Simulation summary

Within GGA-PBE, Sn2BiNbO6 [P4/mmm] is found to have a cell volume V of 153.7 Å³, a number of formula units Z of 1 and a volume per atom of 15.37 Å³.